crystal; theory; remark; refractive index at 633 nm
amorphous Ga75Zn25 oxide; r2SCAN with HSE06's shift; a learned potential made the glass; 1.907